* Ba2 Ce1 Fe1 O6 in Fm3̄m: r2SCAN+U imaginary dielectric function ε2 (interband only) at 0.5 eV 8.0, imaginary dielectric function ε2 (interband only) at 0.75 eV 1.6, imaginary dielectric function ε2 (interband only) at 1 eV 0.94, imaginary dielectric function ε2 (interband only) at 1.25 eV 1.1, imaginary dielectric function ε2 (interband only) at 1.5 eV 0.69, imaginary dielectric function ε2 (interband only) at 2 eV 0.54
* rock-salt TiC in Fm3̄m: r²SCAN imaginary dielectric function ε2 (interband only) at 3 eV 18, imaginary dielectric function ε2 (interband only) at 5 eV 11
* Bi2 Pd8 Zn1 in C2/m: r²SCAN imaginary dielectric function ε2 (interband only) at 0.5 eV 97, imaginary dielectric function ε2 (interband only) at 0.75 eV 59, imaginary dielectric function ε2 (interband only) at 1 eV 39, imaginary dielectric function ε2 (interband only) at 1.25 eV 33, imaginary dielectric function ε2 (interband only) at 1.5 eV 28, imaginary dielectric function ε2 (interband only) at 2 eV 20
* Al2 Cu5 Zn1 in I4₁/amd: r²SCAN imaginary dielectric function ε2 (interband only) at 0.5 eV 12, imaginary dielectric function ε2 (interband only) at 0.75 eV 3.7, imaginary dielectric function ε2 (interband only) at 1 eV 1.8, imaginary dielectric function ε2 (interband only) at 1.25 eV 1.1, imaginary dielectric function ε2 (interband only) at 1.5 eV 0.83, imaginary dielectric function ε2 (interband only) at 2 eV 1.6
* YAg7Al5 in Imm2: r²SCAN imaginary dielectric function ε2 (interband only) at 3 eV 13, imaginary dielectric function ε2 (interband only) at 5 eV 4.8
* Pd3 Sc5 in P6₃/mcm: r²SCAN imaginary dielectric function ε2 (interband only) at 0.5 eV 91, imaginary dielectric function ε2 (interband only) at 0.75 eV 55, imaginary dielectric function ε2 (interband only) at 1 eV 38, imaginary dielectric function ε2 (interband only) at 1.25 eV 29, imaginary dielectric function ε2 (interband only) at 1.5 eV 26, imaginary dielectric function ε2 (interband only) at 2 eV 15
* Al1 Rh2 in Cmcm: r²SCAN imaginary dielectric function ε2 (interband only) at 3 eV 12, imaginary dielectric function ε2 (interband only) at 5 eV 5.7
* Mg6 Ni1 Pd5 in Cmmm: r²SCAN imaginary dielectric function ε2 (interband only) at 3 eV 8.6, imaginary dielectric function ε2 (interband only) at 5 eV 3.9
* V4SnGeN2 in P-6m2: r²SCAN imaginary dielectric function ε2 (interband only) at 3 eV 14, imaginary dielectric function ε2 (interband only) at 5 eV 10
* Ca1 Ge3 Ir6 Si1 in P6̄m2: r²SCAN imaginary dielectric function ε2 (interband only) at 0.5 eV 49, imaginary dielectric function ε2 (interband only) at 0.75 eV 26, imaginary dielectric function ε2 (interband only) at 1 eV 26, imaginary dielectric function ε2 (interband only) at 1.25 eV 30, imaginary dielectric function ε2 (interband only) at 1.5 eV 25, imaginary dielectric function ε2 (interband only) at 2 eV 19
* H2 Na1 Pd1 in P4/mmm: r²SCAN imaginary dielectric function ε2 (interband only) at 0.5 eV 0.00, imaginary dielectric function ε2 (interband only) at 0.75 eV 0.01, imaginary dielectric function ε2 (interband only) at 1 eV 1.7, imaginary dielectric function ε2 (interband only) at 1.25 eV 3.2, imaginary dielectric function ε2 (interband only) at 1.5 eV 3.5, imaginary dielectric function ε2 (interband only) at 2 eV 7.6
* YCo3Si7 in R-3c: r²SCAN imaginary dielectric function ε2 (interband only) at 3 eV 20, imaginary dielectric function ε2 (interband only) at 5 eV 17
* Al1 Mg2 Zn2 in P4/mbm: r²SCAN imaginary dielectric function ε2 (interband only) at 0.5 eV 68, imaginary dielectric function ε2 (interband only) at 0.75 eV 37, imaginary dielectric function ε2 (interband only) at 1 eV 55, imaginary dielectric function ε2 (interband only) at 1.25 eV 60, imaginary dielectric function ε2 (interband only) at 1.5 eV 27, imaginary dielectric function ε2 (interband only) at 2 eV 14
* Cu2 Ga4 Pd3 in C2/m: r²SCAN imaginary dielectric function ε2 (interband only) at 3 eV 11, imaginary dielectric function ε2 (interband only) at 5 eV 7.6
* Ni5 Sr2 Zn12 in R3̄m: r²SCAN imaginary dielectric function ε2 (interband only) at 0.5 eV 109, imaginary dielectric function ε2 (interband only) at 0.75 eV 64, imaginary dielectric function ε2 (interband only) at 1 eV 36, imaginary dielectric function ε2 (interband only) at 1.25 eV 29, imaginary dielectric function ε2 (interband only) at 1.5 eV 22, imaginary dielectric function ε2 (interband only) at 2 eV 16
* ordered Ba₀.₅Sr₀.₅Au₂ in P6/mmm: r²SCAN imaginary dielectric function ε2 (interband only) at 0.5 eV 34, imaginary dielectric function ε2 (interband only) at 0.75 eV 15, imaginary dielectric function ε2 (interband only) at 1 eV 5.4, imaginary dielectric function ε2 (interband only) at 1.25 eV 4.5, imaginary dielectric function ε2 (interband only) at 1.5 eV 8.0, imaginary dielectric function ε2 (interband only) at 2 eV 14